First-principles data

HSE06+SOC run on CaY2Te4 in No. 10, n-type carriers finished: highest power factor over relaxation time (with a coefficient of at least 100 microvolt per K, 300 K) = 6.3 ×10¹⁰ W/(m K² s), highest power factor over relaxation time (with a coefficient of at least 100 microvolt per K, 600 K) = 27 ×10¹⁰ W/(m K² s)
HSE06+SOC run on Tl2CO3 in No. 12, hole carriers finished: highest power factor over relaxation time (300 K) = 20 ×10¹⁰ W/(m K² s), highest power factor over relaxation time (600 K) = 43 ×10¹⁰ W/(m K² s), highest power factor over relaxation time (900 K) = 60 ×10¹⁰ W/(m K² s)
r2SCAN+SOC run on PtGeSe4 in No. 12, hole carriers (remark: The undoped crystal's own electrons and holes change the coefficient by 10 μV/K or more up to 10¹⁸ per cm³ at 600 K and up to 10¹⁹ at 900 K, and the second set's often at heavier doping and lower temperature too. Those values hang on the gap, and on giving electrons and holes the same relaxation time. r2SCAN usually makes a gap too narrow. HSE06 gives these bands a gap of 0.94 eV) finished: highest power factor over relaxation time (300 K) = 5.5 ×10¹⁰ W/(m K² s), highest power factor over relaxation time (600 K) = 14 ×10¹⁰ W/(m K² s), highest power factor over relaxation time (900 K) = 26 ×10¹⁰ W/(m K² s)
HSE06+SOC run on Ca6GeO8 in Fm-3m, electrons finished: highest power factor over relaxation time (300 K) = 2.7 ×10¹⁰ W/(m K² s), highest power factor over relaxation time (600 K) = 7.5 ×10¹⁰ W/(m K² s), highest power factor over relaxation time (900 K) = 14 ×10¹⁰ W/(m K² s)